Calculated properties

cubic Ba2PbPuO6 in Fm-3m was studied in r²SCAN+U, where its distance to the convex hull equals 7 meV/atom and its density equals 8.27 g/cm³. rhombohedral PbSnF6 in R-3 was studied in r²SCAN, where its distance to the convex hull equals 16 meV/atom, its cohesive energy equals 4.10 eV/atom, its density equals 5.28 g/cm³ and its ΔHf (incl. SOC) equals -2.626 eV/atom. Within r²SCAN+rVV10, cubic AlV4Te8 in F-43m is found to have a distance to the convex hull of 19 meV/atom, a cohesive energy of 3.89 eV/atom, a density of 6.08 g/cm³ and a ΔHf (incl. SOC) of -0.537 eV/atom. Within r²SCAN+rVV10, trigonal MgScInBr6 in P312 is found to have a distance to the convex hull of 32 meV/atom, a cohesive energy of 3.52 eV/atom and a density of 3.86 g/cm³. Rb2SeI2Cl4 in I4/m was studied in r²SCAN+rVV10, where its distance to the convex hull equals 37 meV/atom, its cohesive energy equals 2.57 eV/atom, its density equals 3.71 g/cm³ and its ΔHf (incl. SOC) equals -1.173 eV/atom. cubic Rb8Ga5H15 in Fd-3 was studied in r²SCAN, where its distance to the convex hull equals 9 meV/atom, its cohesive energy equals 2.25 eV/atom and its density equals 3.01 g/cm³. Within r²SCAN+U, CsCuF3 in I4/mcm is found to have a distance to the convex hull of 4 meV/atom and a density of 5.19 g/cm³. orthorhombic RbAuH in Cmmm was studied in r²SCAN+rVV10, where its distance to the convex hull equals 42 meV/atom, its cohesive energy equals 2.57 eV/atom, its density equals 6.66 g/cm³ and its ΔHf (incl. SOC) equals -0.242 eV/atom. orthorhombic BiCu2O4 in Fddd was studied in r²SCAN, where its distance to the convex hull equals 107 meV/atom, its cohesive energy equals 3.89 eV/atom, its density equals 7.61 g/cm³ and its ΔHf (incl. SOC) equals -0.760 eV/atom. BaMg2V2O8 in R-3 was studied in r²SCAN, where its distance to the convex hull equals 6 meV/atom, its cohesive energy equals 5.84 eV/atom and its density equals 4.15 g/cm³. orthorhombic Cs3PaTe4 in Cmmm was studied in r²SCAN+rVV10, where its distance to the convex hull equals 49 meV/atom, its cohesive energy equals 3.60 eV/atom, its density equals 5.09 g/cm³ and its ΔHf (incl. SOC) equals -1.210 eV/atom. Within r²SCAN, monoclinic Sr3B2S6 in C2/c is found to have a distance to the convex hull of 0.0 meV/atom, a cohesive energy of 4.84 eV/atom and a density of 3.07 g/cm³. Y2CSe in P63/mmc was studied in r²SCAN, where its distance to the convex hull equals 12 meV/atom, its cohesive energy equals 5.99 eV/atom and its density equals 5.49 g/cm³. Within r²SCAN+U+rVV10, Mn2VCl6 in C2/m is found to have a distance to the convex hull of 0.0 meV/atom and a density of 3.07 g/cm³. triclinic C12H16Cl2MnN2O3 in P-1 was studied in r²SCAN+rVV10, where its distance to the convex hull equals 185 meV/atom, its cohesive energy equals 4.66 eV/atom and its density equals 1.62 g/cm³. Within r²SCAN+U, monoclinic Na2CoPdO4 in P2/m is found to have a distance to the convex hull of 87 meV/atom and a density of 5.46 g/cm³.